With PBEsol+D3(BJ), we obtain for CH3Cl [Cmc21] (at 6 GPa) a lowest optical phonon at the zone centre (negative if imaginary) of 132.4 cm⁻¹. Calculations on RbK3Zn2As2H2 [Pm] with PBEsol yield a lowest optical phonon at the zone centre (negative if imaginary) of 47.88 cm⁻¹, a mean electronic relative permittivity of 5.974 and a long-wavelength refractive index (mean over directions) of 2.444. With MACE-MPA-0+D3(BJ) (machine-learned potential), we obtain for LaSiTe3 [P-31m] a lowest optical phonon at the zone centre (negative if imaginary) of -29.15 cm⁻¹. With HSE06, we obtain for BiMg2Na3O6 [C2/m, #12] a lowest optical phonon at the zone centre (negative if imaginary) of 150.5 cm⁻¹. Calculations on BeSe (beryllium selenide) [P4/nmm, #129] (uniaxial strain ∥ [100]: +0.5%) with r2SCAN+D3(BJ) yield a lowest optical phonon at the zone centre (negative if imaginary) of 137.6 cm⁻¹. With PBEsol, we obtain for Al2PtSr [R-3m, #166] a lowest optical phonon at the zone centre (negative if imaginary) of 72.77 cm⁻¹. Calculations on ZnCdSi2As4 [I-4, #82] with r2SCAN yield a lowest optical phonon at the zone centre (negative if imaginary) of 63.44 cm⁻¹. With PBEsol, we obtain for V2NbSiC4 [P3m1, #156] a lowest optical phonon at the zone centre (negative if imaginary) of 84.43 cm⁻¹.